{"formula": "CaGa2O4", "sg": "Ama2", "case": "electrons", "xc": "r²SCAN+SOC", "Seebeck coefficient at 300 K (doping 1e+18 per cm³) [μV/K]": -369, "Seebeck coefficient at 300 K (doping 1e+19 per cm³) [μV/K]": -182, "Seebeck coefficient at 300 K (doping 1e+20 per cm³) [μV/K]": -54}
{"formula": "Pd4 Pt1 Sc1", "sg": "Cmmm", "xc": "r2SCAN meta-GGA", "resistivity times mean free path along worst axis [×10⁻¹⁶ Ω m²]": 12.2}
{"formula": "Mg1 O6 Sc2 Zr1", "sg": "R3", "xc": "AM05", "formation energy [eV/atom]": -3.27}
{"formula": "Nb2 Rh1 Zr2", "sg": "I4/mmm", "xc": "r2SCAN meta-GGA", "states at the Fermi level per eV per atom of its element (Zr 4d)": 0.84, "states at the Fermi level per eV per atom of its element (Nb 4d)": 0.98, "states at the Fermi level per eV per atom of its element (Rh 4d)": 0.44}
{"formula": "amorphous strontium-titanium-oxygen (20 at.% Sr, 20 at.% Ti and 60 at.% O)", "case": "S dopant on an O site", "xc": "HSE06 hybrid DFT", "remark": "this method missed its lab check; a learned potential made the glass; often inside a band", "standard deviation over sites of the vertical level above valence band (charge +1 to +2) [eV]": 0.44}
{"formula": "Fe1 Ga12 Ru3", "sg": "Amm2", "case": "(001) plane strained biaxially by +2.4%", "xc": "HSE06 hybrid DFT", "lowest optical phonon at the zone centre (negative if imaginary) [cm⁻¹]": 66.25}
{"formula": "Au14 Ga1 Mg1", "sg": "P4/mmm", "xc": "r2SCAN meta-GGA", "calculated band gap [eV]": 0.00}
{"formula": "MnPO4·H2O", "sg": "C2/c", "case": "(001) surface plane, terminated by a half-occupied layer of Mn, with O beneath", "xc": "r²SCAN+U", "filled surface states above valence top [eV]": 0.31, "empty surface states below conduction bottom [eV]": 0.21, "tensile surface stress averaged over directions [N/m]": -0.6}
{"formula": "PdPt4Ag", "sg": "P4/mmm", "xc": "r2SCAN meta-GGA", "mean Bader charge (Pd) [e]": 0.14, "mean Bader charge (Pt) [e]": -0.10, "mean Bader charge (Ag) [e]": 0.24}
{"formula": "Bi1 Co4 Ga2 Nb4 Sb1", "sg": "I-4", "xc": "HSE06 hybrid DFT", "lowest optical phonon at the zone centre (negative if imaginary) [cm⁻¹]": 94.87}
{"formula": "Cu1 Pt2 W1", "sg": "P4/mmm", "xc": "r2SCAN meta-GGA", "field gradient's asymmetry (W)": 0.00, "field gradient Vzz (Cu) [×10²¹ V/m²]": 2.13, "field gradient's asymmetry (Cu)": 0.00, "quadrupole coupling size (Cu) [MHz]": 11.3, "highest NQR line (Cu) [MHz]": 5.66}
{"formula": "film of Mo(100) on BaZnOS(010)", "xc": "r²SCAN+rVV10", "remark": "this method failed a lab check: work of separation", "work of separation [J/m²]": 1.52}
{"formula": "Am1 O6 Sb1 Ti1", "sg": "P312", "xc": "r2SCAN meta-GGA", "net magnetic moment [μB/atom]": 0.67}
{"formula": "Ba3 C3 N3 Rh1", "sg": "P63/m", "case": "negative charge carriers (e⁻)", "xc": "HSE06+SOC", "highest power factor over relaxation time (300 K) [×10¹⁰ W/(m K² s)]": 3.8, "highest power factor over relaxation time (600 K) [×10¹⁰ W/(m K² s)]": 10, "highest power factor over relaxation time (900 K) [×10¹⁰ W/(m K² s)]": 17}
{"formula": "Cd1 Cl2 O2 Pb2", "sg": "C2/m", "case": "for T = 300 K", "xc": "r²SCAN+rVV10", "lattice thermal conductivity within one 100 nm grain (a) [W/(m K)]": 1.5, "lattice thermal conductivity within one 100 nm grain (b) [W/(m K)]": 2.5, "lattice thermal conductivity within one 100 nm grain (c) [W/(m K)]": 0.97}
{"formula": "SrIn", "sg": "Pm-3m", "xc": "HSE06 hybrid DFT", "formation energy [eV/atom]": -0.47}
{"formula": "film of YIr2(110) on GeSe(001)", "xc": "r²SCAN+rVV10", "shortest distance across [Å]": 2.39, "interface dipole [eV]": -0.04}
{"formula": "spinel CuInSnS4", "sg": "Imma", "case": "carriers: holes", "xc": "HSE06 with spin-orbit coupling where it matters, averaged at 300 K, over all directions", "mean hole mass in HSE06 [mₑ]": 0.99}
{"formula": "perovskite CaMoO3", "case": "(001) surface plane, terminated by 2 O, with O beneath", "xc": "r2SCAN meta-GGA", "work function [eV]": 3.33}
{"formula": "Ca1 Cu4 Ge1", "sg": "F-43m", "xc": "r2SCAN meta-GGA", "mean Bader charge (Ca) [e]": 1.32, "mean Bader charge (Cu) [e]": -0.20, "mean Bader charge (Ge) [e]": -0.51}
{"formula": "film of HoRh(110) on MgTa2O6(101)", "xc": "r²SCAN+rVV10", "shortest distance across [Å]": 2.19, "interface dipole [eV]": -0.0740}
{"formula": "arsenopyrite-type RuSbTe", "case": "negative charge carriers (e⁻)", "xc": "r²SCAN+SOC", "remark": "The undoped crystal's own electrons and holes change the coefficient by 10 μV/K or more up to 10¹⁸ per cm³ at 600 K and up to 10¹⁹ at 900 K, and the second set's often at heavier doping and lower temperature too. Those values, of which some even have their sign reversed, hang on the gap, and on giving electrons and holes the same relaxation time. r2SCAN usually makes a gap too narrow. HSE06 gives these bands a gap of 1.05 eV", "Seebeck coefficient at 900 K (doping 1e+18 per cm³) [μV/K]": 50, "Seebeck coefficient at 900 K (doping 1e+19 per cm³) [μV/K]": -276, "Seebeck coefficient at 900 K (doping 1e+20 per cm³) [μV/K]": -398, "Seebeck coefficient at 900 K (doping 1e+21 per cm³) [μV/K]": -212}
{"formula": "Fe3 Zn1", "sg": "Fm-3m", "xc": "r2SCAN meta-GGA", "density [g/cm³]": 7.96, "energy above competing phases [meV/atom]": 55, "cohesive energy [eV/atom]": 3.82, "states at Fermi level [per eV per atom]": 0.37}
{"formula": "amorphous silicon-tellurium-sulfur (30 at.% Si, 50 at.% Te and 20 at.% S)", "xc": "r²SCAN+rVV10", "remark": "a learned potential made the glass", "density [g/cm³]": 3.85}
{"formula": "Ga1 Mo1 Rh2", "sg": "I4/mmm", "xc": "DFT (PBEsol)", "formation energy [eV/atom]": -0.33}
{"formula": "MnTi2SbO8", "sg": "Cmmm", "xc": "r²SCAN+U shifted to the HSE06 gap", "calculated onset above band gap [eV]": 0.20, "onset of direct absorption at 10 per μm [eV]": 3.70, "direct absorption at 589 nm [per μm]": 0.00, "efficiency of an ideal solar cell 0.5 μm thick by direct absorption [%]": 3.6}
{"formula": "Pd3 Sb4 Sr2 Ti1", "sg": "P-4m2", "xc": "r2SCAN meta-GGA", "volume [Å³/atom]": 23.9}
{"formula": "Ca1 Ge2 Pt5", "sg": "Immm", "xc": "r2SCAN meta-GGA", "shear modulus [GPa]": 62.5, "Young's modulus [GPa]": 167, "Poisson ratio": 0.33, "density [g/cm³]": 14, "hydrostatic bulk modulus [GPa]": 163, "universal anisotropy index": 0.51}
{"formula": "C6O2F4", "sg": "P21/c", "xc": "r²SCAN+rVV10", "elastic constant (C46) [GPa]": 2.6}
{"formula": "Na2Ge2O5", "sg": "Ima2", "case": "(100) surface", "xc": "r2SCAN meta-GGA", "surface energy [J/m2]": 0.88}
{"formula": "CaPdGe", "sg": "Pnma", "xc": "r2SCAN meta-GGA", "states at the Fermi level [per eV per atom]": 0.48}
{"formula": "Ga3AlPBi3", "sg": "Pmm2", "xc": "r2SCAN meta-GGA", "formation energy [eV/atom]": -0.11}